Simulation summary

Task: estimate the PBEsol result for intermetallic HfTa3Nb4 (P4/mmm, tetragonal) (remark: without LO-TO splitting).
Answer: maximum zone-center phonon frequency (no LO-TO splitting) 189 cm-1